First-principles data

GAM run on AgIr5 (space group No. 123) finished: unit cell volume = 89.90 Å³, number of atoms in the cell = 6, volume per atom = 14.98 Å³
r2SCAN+D3(BJ) run on VLiNaKSe4 (space group No. 82) finished: conventional cell volume (Z = 2) = 424.3 Å³
PET-OMat (a learned potential that was trained on PBE), at its own relaxed structure and not DFT's run on WCl4 (space group No. 12) (remark: in space group P-1) finished: unit cell volume (20 atoms) = 587.8 Å³
r²SCAN run on Rh2SrP2 (space group No. 139) finished: unit cell volume (Z = 2) = 184.5 Å³
MACE-MPA-0 (machine-learned potential) run on Al5Co4Mo (space group No. 123) finished: cell volume V (10 atoms) = 122.5 Å³
r²SCAN run on Tl2Sc2Te3Se (space group R-3m) finished: volume of the unit cell (hexagonal axes) = 1468 Å³, number of atoms in the cell = 48
PET-OMat-S (machine-learned potential) run on ZrHfMgSrSb4 (space group No. 2) finished: unit-cell volume (16 atoms) = 451.4 Å³
PET-OMat-S (machine-learned potential) run on Ge2HfN4 (space group Pm) finished: cell volume = 198.1 Å³, number of formula units Z = 2
LDA run on SnBa (space group No. 63) finished: cell volume V (8 atoms) = 295.8 Å³
GGA-PBEsol run on HgZnTe2 (space group P3m1) finished: unit cell volume = 124.7 Å³, number of formula units Z = 1
GGA-PBE run on PbSn2Si (space group No. 156) finished: unit cell volume (Z = 1) = 133.4 Å³
r2SCAN+D3(BJ) run on US2Cl2 (space group No. 166) finished: cell volume V (hexagonal axes, Z = 3) = 412.8 Å³
Stillinger-Weber (force field) run on hexagonal diamond Si (space group No. 194) finished: volume of the unit cell (4 atoms) = 80.09 Å³, volume per atom = 20.02 Å³
SevenNet-l3i5 (machine-learned potential) run on cubic double perovskite Sr2MgTeO6 finished: volume of the conventional unit cell (40 atoms) = 514.9 Å³
PET-OMat-S (machine-learned potential) run on W2VHfO10 (space group No. 8) finished: cell volume (28 atoms) = 391.7 Å³
HSE run on AlGaMgS3Te (space group No. 1) finished: unit cell volume = 173.0 Å³, number of formula units Z = 1
SevenNet-0 (machine-learned potential) run on NiBa (space group No. 194) finished: unit cell volume = 111.0 Å³, number of formula units Z = 2, volume per atom = 27.75 Å³
r²SCAN run on V2TaSb (space group No. 131) finished: volume of the conventional unit cell (8 atoms) = 129.2 Å³
PBE+D4 run on LiAgF3 (space group R3c) finished: volume of the unit cell (hexagonal axes) = 379.4 Å³, number of atoms in the cell = 30, volume per atom = 12.65 Å³
CAM-B3LYP run on Hg5CdSSe5 (space group No. 156) finished: volume of the conventional unit cell (Z = 1) = 347.2 Å³
EAM (force field) run on Ni5Fe (space group No. 123) finished: conventional cell volume (Z = 1) = 66.10 Å³, volume per atom = 11.02 Å³
GGA-PBE run on PdCo2V (space group No. 166) finished: cell volume V (hexagonal axes, 36 atoms) = 443.2 Å³, volume per atom = 12.31 Å³
r2SCAN+U run on CrSrTeO6 (space group No. 9) finished: unit-cell volume (36 atoms) = 489.6 Å³
r²SCAN run on Ni2PtPdFe3 (space group No. 2) finished: cell volume (Z = 2) = 177.0 Å³, volume per atom = 12.65 Å³